Simulation summary

A neutral C vacancy in monoclinic C2 N1 O3 Ti6 in C2/m, No. 12 (36-atom host supercell) was studied in PBEsol, where its density of states within about 0.4 eV of the Fermi level equals 0.471 states/eV per atom.
tetragonal OsO2 (osmium dioxide) in P4_2/mnm, No. 136 was studied in r2SCAN, where its density equals 11.59 g/cm³, its cohesive energy equals 5.65 eV/atom and its states at Fermi level equals 0.352 per eV per atom. Experimentally, it has a density of 11.4 g/cm³ (rutile) and a cohesive energy of 5.47 eV per atom (heats of formation).
Within r²SCAN+rVV10, MgS(100) (Fm-3m) with a Pd4Se(001) (P-42_1c) overlayer is found to have a shortest distance across of 2.35 Å and an interface dipole of 0.59 eV.
La6AlSi2 in Immm was studied in r2SCAN (remark: metallic, and in good metals electrons carry most of the heat), where its bulk over shear modulus equals 1.79, its longitudinal sound speed equals 3.63 km/s, its transverse sound speed equals 2.05 km/s, its mean sound speed equals 2.28 km/s, its Debye temperature equals 217 K and its minimum lattice thermal conductivity equals 0.44 W/(m K).